Calculated properties

formula	symmetry	case	theory	remark	result
Rb2Cu2HfS4	C222, #21	-	PET-OMat-S (machine-learned potential)	-	E_f -1.08 eV/atom
zircon-type NdVO4	-	valence-band holes	HSE06	-	maximum PF/τ at room temperature 28 ×10¹⁰ W/(m K² s); maximum PF/τ at 600 K 53 ×10¹⁰ W/(m K² s); maximum PF/τ at 900 K 63 ×10¹⁰ W/(m K² s)
LaAg4Zn8	I4/mmm	-	r2SCAN	-	Drude plasma frequency 5.01 eV; rms band velocity at the Fermi level 5.94 ×10⁵ m/s; λ × ρ0 12.5 ×10⁻¹⁶ Ω m²; plasma frequency along the direction where it is lowest 4.68 eV; highest plasma frequency ωp in any direction 5.62 eV; resistivity × MFP along the best axis 10.6 ×10⁻¹⁶ Ω m²
ordered YAs0.25P0.75	Cmmm, #65	-	r2SCAN	-	bulk modulus K 88 GPa
CuZnS2	P-4m2, #115	-	r2SCAN	-	net magnetic moment μ 0.03 μ_B/atom
HfIr3Zn2	Cmmm, #65	-	r2SCAN	-	η of the EFG at Hf 0.86
CrNi2Si3	Pmc21	-	r2SCAN	-	Cr 3d partial density of states at the Fermi level per eV per Cr atom 0.61; Ni 3d partial density of states at the Fermi level per eV per Ni atom 0.20; Si 3p partial density of states at the Fermi level per eV per Si atom 0.10
CsCo2PuCl8	R32, #155	-	r2SCAN+U+rVV10	-	energy separation to the next valence band of the same spin 0.22 eV; energy offset to the valence-band maximum of the other spin channel 1.12 eV
monoclinic HfO2	P21/c	Ca on Hf's site next to Ca on Hf's site	HSE06	the host may rearrange around Ca_Hf–Ca_Hf(-1)	total spin moment for q = -1 1 μ_B
cubic LaPb3(110)/SiC(110) (F-43m) interface	-	-	r2SCAN+rVV10	this method failed a lab check: work of separation	work of separation (WoS) 1.72 J m⁻²
Rh7Ir3	C2/m, #12	-	r2SCAN	-	average QTAIM charge of Rh 0.06 e; average QTAIM charge of Ir -0.15 e
tetragonal CdSiAs2(110)/orthorhombic SrZnO2(101) interface	-	-	r2SCAN+rVV10	-	work of separation (WoS) 0.606 J m⁻²; shortest interatomic distance across the interface 2.24 Å; interface dipole Δ 1.18 eV
Sr2NbN3	C2/c, #15	Nb interstitial (Nb_i)	HSE06	-	transition level (3+/5+) above Ev 1.16 eV; transition level (3+/5+) below Ec 2.20 eV; triple donor level (2+/3+) above Ev 1.54 eV; triple donor level (2+/3+) below Ec 1.82 eV; double donor level (+/2+) above Ev 1.84 eV; double donor level (+/2+) below Ec 1.52 eV
Ni3GaB	P63/mmc, #194	-	r2SCAN	-	Ni 3d partial density of states at the Fermi level per eV per Ni atom 0.60; Ga 4s partial density of states at the Fermi level per eV per Ga atom 0.048; Ga 4p partial density of states at the Fermi level per eV per Ga atom 0.24; B 2p partial density of states at the Fermi level per eV per B atom 0.23
K2TlWBr8	P-1, #2	-	r2SCAN+U+rVV10 shifted to the HSE06 gap	-	theoretical absorption onset energy minus bandgap 0.12 eV; direct absorption coefficient at 589 nm 12 per μm; limiting efficiency of a 0.5-micrometre-thick solar cell based on the direct absorption spectrum 19.0 %
W(100) (Pm-3n) contact on cubic ScN(100)	-	-	r2SCAN+rVV10 with HSE06 band edges	this method failed a lab check: a barrier's change between two metals on one substrate	n-type Schottky barrier height -0.0631 eV; p-type Schottky barrier height 0.986 eV